Simulation summary

At the Boltzmann equation in r²SCAN level, ringwoodite (Mg<sub>2</sub>O<sub>4</sub>Si) (temperature: 300) shows an average κ<sub>L</sub> (r2SCAN, 300 K) of 33.3 W m-1 K-1, a smallest eigenvalue of the κ<sub>L</sub> tensor at 300 K (r2SCAN-BTE) of 33.34 W m-1 K-1, a ratio of maximum to minimum directional lattice thermal conductivity at 300 K from the Boltzmann transport equation with the r2SCAN functional of 1.00, a r2SCAN Boltzmann-equation mean phonon linewidth relative to frequency at 300 K of 0.79 % and a ratio of coherence conductivity κ<sub>c</sub> to total lattice thermal conductivity κ<sub>L</sub> at 300 K (BTE with the r2SCAN functional) of 1.95 %. Measurements on Mg2O4Si (forsterite, Pnma) find a thermal conductivity of 3.3 W/(m K) (ceramic).